[r²SCAN] TbPdGa (Pnma) (remark: 4f moments left out): total spin moment = 0.00 μB/formula unit
[r²SCAN] Na₃RhF₆ (Fddd): total spin moment = 0.00 μB/formula unit
[r²SCAN] DyNi₄As₃ (P4/mmm) (remark: 4f moments left out): total spin moment = 0.00 μB/formula unit
[HSE] chalcopyrite AgInSe2 (I-42d): total spin moment = 0.00 μB/formula unit
[r²SCAN] NaSrPaZrO₆ (Pc): total spin moment = 0.00 μB/formula unit
[PBEsol+SOC] CoPtAgAl₃ (I4/mmm) (remark: another spin order may be lower): total spin moment = 0.79 μB/formula unit
[HSEsol] TiV2O6 (Amm2) (remark: the magnetic order is undecided): total spin moment = 0.00 μB/formula unit
[r²SCAN] LuNiC2 (Cm): total spin moment = 0.00 μB/formula unit
[optB88-vdW+SOC] PdV (Pm3̄m) (remark: another spin order may be lower): total spin moment = 2.24 μB/formula unit
[r²SCAN] TmHgO (P4/nmm) (remark: 4f moments left out): total spin moment = 0.00 μB/formula unit
[MS-PBEl] CoPt3Ni4 (P4/mmm): total spin moment = 6.22 μB/formula unit
[r2SCAN+U] Cu₃CoCl₂F₆ (C2/m): total spin moment = 0.00 μB/formula unit
[vdW-DF2] C15 LuRh₂ (Fd3̄m): total spin moment = 0.00 μB/formula unit
[r²SCAN] Fe₂Co₂Ga (R3̄m): total spin moment = 8.73 μB/formula unit
[r²SCAN] NbSiSe₄Br₄ (P1̄): total spin moment = 0.00 μB/formula unit
[r²SCAN] calcite-type VBO3 (R-3c): total spin moment = 2.0 μB/formula unit
[r2SCAN+U] FeCl₂F (Pnna): total spin moment = 0.00 μB/formula unit
[r2SCAN+rVV10] Tl₃SeBr (Cmcm): total spin moment = 0.00 μB/formula unit
[r2SCAN+rVV10] BaAgTeF (R3̄m): total spin moment = 0.00 μB/formula unit
[r²SCAN] spinel CdIn2O4 (Fd-3m): total spin moment = 0.00 μB/formula unit
[HSEsol] rutile SnO₂: total spin moment = 0.00 μB/formula unit
[r2SCAN+rVV10] α-AgCuPO₄: total spin moment = 0.00 μB/formula unit
[r²SCAN] ZrMo₂O₅ (C2/m) (remark: the magnetic order is undecided): total spin moment = 0.59 μB/formula unit
[BEEF-vdW] cubic CoSe₂ (Pa3̄): total spin moment = 0.98 μB/formula unit